First-principles data

r²SCAN+U gives Fe4MgNiO8 [R3m] a conventional cell volume (hexagonal axes, 42 atoms) of 446.5 Å³.